Calculated properties

[SevenNet-l3i5 (machine-learned potential)] Cu₂CdSiSeTe₃ (space group Cm): B0 = 50 GPa
[r2SCAN] SrPt₂GeSi (space group P4/nmm): N(EF) with SOC = 0.44 per eV per atom
[HSE12s] Mg3Y3Ir2Au, (10-10) film, about 13 Å thick (on the ordered crystal's own axes), with Sc for the outermost Y: calculated E_gap = 0.0 eV
[r2SCAN] TiNi4P2 (space group P42/mnm): calculated E_gap = 0.0 eV
[r2SCAN] Mg₈NiSn₂ (space group Immm): density of states at the Fermi level = 0.31 per eV per atom
[r2SCAN] NaNi₄S₂ (space group Cmmm): bare plasma frequency ωpl = 2.68 eV, root mean square (RMS) electron velocity on the Fermi surface = 3.00 ×10⁵ m/s, ρλ = 22.9 ×10⁻¹⁶ Ω m², ωp,min = 0.72 eV, largest principal plasma frequency = 3.32 eV, ρ0λ along the best axis = 15.2 ×10⁻¹⁶ Ω m²
[HSE06] AgAsOS (space group P2₁): calculated E_gap = 2.8 eV
[PBEsol] Rb₄Pd₂AsP₃ (space group Pm): volume = 28 Å3/atom
[HSE06] 1:2 ordered perovskite Ba₃CaTa₂O₉: volume = 15 Å3/atom
[r2SCAN+rVV10] In₂Se (space group C2/m): CIELAB lightness L* = 79, colour parameter a* = -3, b* value = -4, CIELAB chroma = 5
[PBEsol] Cd₅S₃SeTe (space group Imm2): wavenumber of the lowest-lying optical phonon at the Brillouin zone centre (negative if imaginary) = 29.33 cm-1, κl,avg (300 K) = 4.264 W/mK, average lattice thermal conductivity of the isotopically pure crystal at 300 K = 4.335 W/mK
[a dielectric-dependent hybrid+SOC] junction between β-Ga₁.₂₅Al₀.₇₅O₃ and β-AlGaO₃, strained to β-Ga₂O₃ (2̄01): conduction band discontinuity ΔEc (positive if higher in the second layer) = 0.260 eV, calculated Eg(first layer) = 5.731 eV, calculated Eg(second layer) = 6.054 eV
[r2SCAN] Ag₇AlF₁₂ (space group P1̄): valence-band separation Ev1 − Ev2 within the VBM spin channel = 0.00 eV
[r2SCAN+rVV10 with HSE06 band edges] rhombohedral LaSb₅O₁₂(101̄1) on a hexagonal MoTe₂(0001) substrate: valence band discontinuity ΔEv (positive if higher in the film) = -0.972 eV, conduction band discontinuity ΔEc (positive if higher in the film) = 2.52 eV
[r2SCAN] Y₂Au₈Ga (space group Immm): average partial charge on yttrium by Bader partitioning = 1.87 e, average partial charge on gold by Bader partitioning = -0.56 e, average partial charge on gallium by Bader partitioning = 0.77 e
[r2SCAN] Si3As4 (space group P-43m): formation enthalpy = -0.1 eV atom⁻¹
[HSE06] PuOBr (space group P4/nmm): calculated lowest direct bandgap = 2.85 eV
[r2SCAN] Mn₄CoIrSi₂ (space group P4̄m2): net spin moment = 0.6 Bohr magnetons per atom
[r2SCAN+SOC] CoSbS (space group Pbca) (remark: The undoped crystal's own electrons and holes change the coefficient by 10 μV/K or more up to 10¹⁹ per cm³ at 600 K and up to 10²⁰ at 900 K, and the second set's often at heavier doping and lower temperature too. Those values, of which some even have their sign reversed, hang on the gap, and on giving electrons and holes the same relaxation time. r2SCAN usually makes a gap too narrow. HSE06 gives these bands a gap of 1.32 eV): intrinsic Seebeck coefficient along the c axis at 300 K = 736 uV/K, intrinsic Seebeck coefficient along the c axis at 600 K = 220 uV/K, intrinsic Seebeck coefficient along the c axis at 900 K = 57 uV/K
[r2SCAN+U] BaV₃O₈ (space group P2₁/m): energy above the convex hull = 0.0 meV/atom, crystal density = 4.29 g/cc
[HSE06+SOC] CaBi₂Te₄ (space group R3̄m): intrinsic Seebeck coefficient along the a axis at 300 K = -150 uV/K, intrinsic Seebeck coefficient along the a axis at 600 K = -101 uV/K, intrinsic Seebeck coefficient along the a axis at 900 K = -76 uV/K, intrinsic Seebeck coefficient along the c axis at 300 K = -218 uV/K, intrinsic Seebeck coefficient along the c axis at 600 K = -82 uV/K
[HSE06+SOC] wurtzite-stannite Cu₂HgSiS₄, conduction electrons: absolute Seebeck coefficient S(T = 300 K) at doping level N = 1e+18 cm⁻³ = -311 uV/K, absolute Seebeck coefficient S(T = 300 K) at doping level N = 1e+19 cm⁻³ = -136 uV/K, absolute Seebeck coefficient S(T = 300 K) at doping level N = 1e+20 cm⁻³ = -39 uV/K
[r2SCAN] Mo2Rh9Zn (space group P4/mmm): bare plasma frequency ωpl = 4.91 eV, root mean square (RMS) electron velocity on the Fermi surface = 4.31 ×10⁵ m/s, ρλ = 9.45 ×10⁻¹⁶ Ω m², ωp,min = 3.82 eV, largest principal plasma frequency = 5.37 eV, ρ0λ along the best axis = 7.85 ×10⁻¹⁶ Ω m²
[r2SCAN shifted to the HSE06 gap] AgAsS (space group Pnma): refractive index extrapolated to infinite wavelength = 3.20, optical permittivity ε_opt = 10.2, refractive index at 589 nm = 3.19, birefringence Δn at long wavelengths = 0.239, 589 nm birefringence = 0.343, threshold energy for direct absorption of 1 per micrometer = 0.84 eV